Computed values

crystal	space group	case	functional	remark	result	observed
H₂InBr₅	P1	-	GW (G₀W₀@r²SCAN)	-	theoretical bandgap energy 5.38 eV	-
MgNi₄Rh	F4̄3m	-	r2SCAN	-	interband ε2 at 3 eV 17; interband ε2 at 5 eV 5.2	-
Hf₄Fe₂Bi₅	P2/m	-	r²SCAN+rVV10	-	maximum spin moment within an atomic sphere 1.47 μ_B	-
SnSi₇	Amm2	-	r2SCAN	-	mean atomic volume 21.7 Å^3/atom	-
La₆PdGa₃	Pnnm	-	r2SCAN	-	avg. Bader vol. (La) 26.4 Å3; avg. Bader vol. (Pd) 29.2 Å3; avg. Bader vol. (Ga) 34.5 Å3	-
Sc2Pt4Al3	Cmce	-	r2SCAN	-	mean atomic volume 16.5 Å^3/atom	-
VFe₁₄Ir	Cmmm	-	r2SCAN	-	theoretical band gap with SOC 0.00 eV	-
Zn₅In₂S₈	I4̄m2	n-type conduction	HSE06 with spin–orbit coupling	-	maximum power factor per unit relaxation time (PF/τ) at 300 K 1.8 ×10¹⁰ W/(m K² s); maximum power factor per unit relaxation time (PF/τ) at 600 K 5.0 ×10¹⁰ W/(m K² s); maximum power factor per unit relaxation time (PF/τ) at 900 K 9.3 ×10¹⁰ W/(m K² s)	-
RbAl(SO₄)₂	C2/m	-	r2SCAN	-	O 2p PDOS per atom integrated over occupied states 4.9; occupied O 2p band centre relative to the VBM -3.05 eV	-
Mg₃HfTi₂N₆	C2/m	hole transport	HSE06 with spin–orbit coupling	-	maximum power factor per unit relaxation time (PF/τ) at 300 K 13 ×10¹⁰ W/(m K² s); maximum power factor per unit relaxation time (PF/τ) at 600 K 40 ×10¹⁰ W/(m K² s); maximum power factor per unit relaxation time (PF/τ) at 900 K 72 ×10¹⁰ W/(m K² s)	-
Mg2HgTe3	Cc	(010) surface	r2SCAN	-	Ead (intact H₂, r2SCAN) -0.09 eV	-
Sc3ZnN	Pm-3m	-	PBEsol	-	mean density of states in a window of roughly ±0.4 eV centred on EF 0.892 states/eV per atom; Hill shear modulus 81.95 GPa; E_Hill 198.2 GPa; elastic stiffness constant C11 221.2 GPa; elastic stiffness constant C12 59.67 GPa; elastic stiffness constant C44 82.74 GPa	-
WMoSe4	Cmm2	Re on W's site	r²SCAN+rVV10 with HSE06 band edges	-	(+1/0) CTL above the VBM 1.01 eV; donor ionization energy (+1/0) 0.48 eV; acceptor ionization energy (0/−1) 1.33 eV; (0/−1) CTL below the CBM 0.17 eV	-
SrPd₂SnBi	P4/nmm	-	r2SCAN	-	zz component of the Sr electric-field-gradient tensor in its principal axis system 0.42 ×10²¹ V/m²; (Vxx − Vyy)/Vzz at the Sr site 0.00; abs(CQ) for Sr 3.08 MHz; maximum strontium nuclear quadrupole resonance (NQR) frequency 0.513 MHz; zz component of the Sn electric-field-gradient tensor in its principal axis system -11.3 ×10²¹ V/m²; (Vxx − Vyy)/Vzz at the Sn site 0.00	-
Rb₂Ra₂Mn₃TeO₁₂	P3̄m1	-	r²SCAN+U	-	mean atomic volume 15.3 Å^3/atom	-
Y2CuAl3	Cm	-	HSE06	without LO-TO splitting	highest optical phonon frequency at Γ 352 cm-1	-
V₄AlC₃ MAX phase	P6₃/mmc	-	a learned potential, at 300 K with vibrations, on a structure that the potential relaxed and DFT didn't	-	finite-temperature volume V at 300 K (MLIP, vibrations included) 10.48 Å^3/atom	-
InZrTe₂	P3̄m1	-	r²SCAN+rVV10	-	zz component of the In electric-field-gradient tensor in its principal axis system 0.62 ×10²¹ V/m²; (Vxx − Vyy)/Vzz at the In site 0.00; abs(CQ) for In 11.7 MHz; maximum indium nuclear quadrupole resonance (NQR) frequency 1.94 MHz; zz component of the Zr electric-field-gradient tensor in its principal axis system -3.35 ×10²¹ V/m²; (Vxx − Vyy)/Vzz at the Zr site 0.00	-
ZrSe	P63mc	-	LDA	-	E − E(P6̄m2) 620.2 meV/atom	-
Zr₂Pt₂GaBi	I4̄2d	-	r2SCAN	-	percentage lattice strain Δa/a at 1% volume dilatation 0.33; percent expansion of the c axis for 1% volume expansion 0.34	-
C₃₀H₁₂F₆N₂O₂S₄	P1̄	-	r²SCAN+rVV10	-	electron m* at 5° relative to the a axis 2.8 m_e; electron effective mass at 12° from the normal to the ac plane 22 m_e	-
fresnoite (Ba₂TiSi₂O₈)	-	-	r²SCAN+U	-	rigidity modulus 40 GPa; Young's modulus 106 GPa	shear modulus = 43.3 GPa (fresnoite, 298 K, isotropic average)
ZrAu₄Ga₂	R3̄m	-	r2SCAN	-	ρλ along the worst axis 16.0 ×10⁻¹⁶ Ω m²	-
Hf3S4Se2	-	sheet	r2SCAN	-	E_vac − E_CBM 5.03 eV	-
TiGe2O6	C2/c	Ge on Ti's site	r²SCAN with HSE06 band edges	further charges may be stable	E_ZPL (electron capture, initial charge +1) 4.12 eV; relaxation energy E_rel (electron capture, initial charge +1) 1.44 eV; average phonon energy for electron capture in charge state +1 51 meV; HR factor S, lower limit (e⁻ capture, charge state +1) 28.3; classical barrier for nonradiative electron capture in the +1 charge state 1.25 eV; emission peak energy for radiative electron capture in charge state +1 2.69 eV	-
Rb₃HPo	Pm3̄m	-	HSE06	-	theoretical bandgap energy 2.90 eV	-
RbLiTcBr₆	P3̄1c	-	r²SCAN+rVV10	-	formation energy -1.15 eV/atom	-
La₂CrC₂	P4₂/mnm	-	r2SCAN	-	formation energy -0.10 eV/atom	-
PrAlO3	Pm-3m	-	r2SCAN	-	Fröhlich α (electrons) 1.88; polaronic binding energy of a conduction electron 128 meV; m*_pol (electron) 0.59 m_e; Fröhlich polaron coupling constant for holes 3.04; Eb (hole polaron) 210 meV; polaron mass for holes 2.9 m_e	-
HfSSe	-	sheet	MS2	-	valence band maximum below the vacuum level 6.14 eV	-
AgHg₂BSe₄	I4̄	-	r²SCAN+rVV10	-	vibrational Helmholtz free energy at 50 K 28 meV/atom; vibrational Helmholtz free energy at 100 K 20 meV/atom; vibrational Helmholtz free energy at 200 K -8 meV/atom; vibrational Helmholtz free energy at 298 K -47 meV/atom; vibrational Helmholtz free energy at 600 K -208 meV/atom; vibrational Helmholtz free energy at 1000 K -480 meV/atom	-
ReAl6	Cmcm	(110) surface, ending in Al over 2 Al	r2SCAN	-	work function Φ 4.29 eV	-